Crystal	Symmetry	Case	Theory	Remark	Result
Sr$_2$In$_2$O$_5$	C2/m	Li$_{\mathrm{Sr}}$ center	r2SCAN with HSE06 band edges	further charges may be stable	(0/−) CTL above the VBM 1.04 eV; (0/−) CTL below the CBM 2.00 eV
PdGeSeS$_2$	C2/m	Gd$_{\mathrm{Pd}}$ center	DD-RSH-CAM	4f levels left out	(+/0) CTL above the VBM 1.75 eV; (+/0) CTL below the CBM 0.73 eV; (0/−) CTL above the VBM 2.45 eV; (0/−) CTL below the CBM 0.03 eV
ordered Ga$_{0.8}$Al$_{0.2}$Sb	R3m	Si$_{\mathrm{Ga}}$ center, 3a position with (x, y, z) = (0, 0, 0.6)	DD-RSH-CAM	-	(+/0) CTL above the VBM 1.07 eV; (+/0) CTL below the CBM 0.00 eV
Mg$_2$GeO$_4$	Imma	v$_{\mathrm{O}}$ center, Wyckoff position 8i (0.22, 0.25, 0.0)	DD-RSH-CAM	-	(−/2−) CTL above the VBM 6.84 eV; (−/2−) CTL below the CBM 0.07 eV
BaHf(BO3)2	R-3c	Al on Hf's site	DFT-HSE06	further charges may be stable	(0/−) CTL above the VBM 0.77 eV; (0/−) CTL below the CBM 5.83 eV
amorphous Si4O5N2	-	Cl on O's site, mean over sites	DFT-HSE06	this method failed its lab check in oxides; a learned potential made the glass; HSE06 spreads holes too much in silica; the carrier often lies away from the defect	(+/0) CTL above the VBM 3.04 eV; (+/0) CTL below the CBM 2.42 eV; (0/−) CTL above the VBM 2.54 eV; (0/−) CTL below the CBM 2.92 eV; (+/−) CTL above the VBM 2.79 eV; (+/−) CTL below the CBM 2.67 eV
cubic Sc$_2$O$_3$	-	Al$_{\mathrm{Sc}}$–Mg$_{\mathrm{Sc}}$ complex	DFT-HSE06	-	(0/−) CTL above the VBM 0.95 eV; (0/−) CTL below the CBM 4.74 eV
HgInAsSe	R3m	F$_{\mathrm{Se}}$ center	DFT-HSE06	-	(+/0) CTL above the VBM 0.20 eV; (+/0) CTL below the CBM 0.00 eV
Ba$_2$TiS$_4$	P2$_1$/m	H$_{\mathrm{i}}$ center	r2SCAN+rVV10 with HSE06 band edges	-	(+/−) CTL above the VBM 2.08 eV; (+/−) CTL below the CBM 1.22 eV
HfO2	Pca21	vacancy of Hf next to interstitial H	DFT-r2SCAN	the host may rearrange around v_Hf–H_i(0)	(0/−) CTL above the VBM 0.83 eV
K$_2$GeSe$_3$	P-1	Sb$_{\mathrm{Ge}}$ center	DD-RSH-CAM	-	(+/0) CTL above the VBM 2.00 eV; (+/0) CTL below the CBM 1.64 eV; (0/−) CTL above the VBM 2.16 eV; (0/−) CTL below the CBM 1.48 eV
Bi$_3$GaS$_6$	Cmc2$_1$	Pb$_{\mathrm{Bi}}$ center, Wyckoff site 8b, x = 0.19, y = 0.4, z = 0.07	DFT-HSE06	-	(3+/+) CTL above the VBM 0.54 eV; (3+/+) CTL below the CBM 1.60 eV; (+/−) CTL above the VBM 0.99 eV; (+/−) CTL below the CBM 1.15 eV